With PBEsol+DMFT at 600 K, paramagnetic, we obtain for spinel Cu2GeO4 (I41/amd) (double counting: following, bands: pbesol, kelvin: 600) a largest long-lived local moment along one axis in paramagnetic DMFT of 0.89 μ_B and a largest DMFT instantaneous local moment m_inst along the spin quantisation axis of 0.95 μ_B.